Computed values

| formula | space group | method | remark | result |
|---|---|---|---|---|
| La4CuGaAs2F2 | P63/mmc | r2SCAN | - | formation energy with respect to competing phases 32 meV per atom; electronic density of states at the Fermi level N(EF) 0.36 per eV per atom |
| cubic AuIn | Fm-3m | r2SCAN | with spin-orbit coupling | formation energy with respect to competing phases 75 meV per atom |